DFT results

Within r2SCAN, CoPd4Pt4 (I4/mmm) is found to have a magnetic moment of 5.3 μB/formula unit. hexagonal Mn5Si3 (P63/mcm) was studied in r2SCAN, where its magnetic moment equals 14.02 μB/formula unit. Within HISS, TaFe4Zn (F-43m) is found to have a magnetic moment of 9.57 μB/formula unit. Within r2SCAN+U, Sr2NiPoO6 (C2/m) is found to have a magnetic moment of 0.00 μB/formula unit. orthorhombic HfTi$_2$N$_4$ (No. 63) was studied in PBEsol, where its magnetic moment equals 0.00 μB/formula unit. Within HSE12, VWO5 (P1) (remark: another spin order may be lower) is found to have a magnetic moment of 1.00 μB/formula unit. Within r2SCAN, orthorhombic Co$_2$Te$_3$O$_{12}$ (No. 35) is found to have a magnetic moment of 0.00 μB/formula unit. Within HSE06, monoclinic Mo$_2$VTe$_6$ (No. 12) (remark: other calculations of this phase find no net moment) is found to have a magnetic moment of 1.97 μB/formula unit. tetragonal EuCa$_3$Zn$_2$ (No. 99) was studied in LDA (VWN) (remark: another spin order may be lower), where its magnetic moment equals 7.12 μB/formula unit. tetragonal BaZnSb$_2$ (No. 139) was studied in r2SCAN, where its magnetic moment equals 0.00 μB/formula unit. Within r2SCAN, monoclinic KLaPdO$_3$ (No. 12) is found to have a magnetic moment of 0.00 μB/formula unit. cubic Ag$_3$Ni$_4$ScO$_{12}$ (No. 204) was studied in r2SCAN, where its magnetic moment equals 4.0 μB/formula unit.